Simulation summary

tetragonal ScCoSi [P4/nmm]
functional: MS0
heat of formation: -0.7 eV atom⁻¹